Simulation summary

r²SCAN run on Heusler MgNi2In, (110) slab, outermost layer MgNi2In, subsurface MgNi2In finished: surface energy σ = 1.25 J/m^2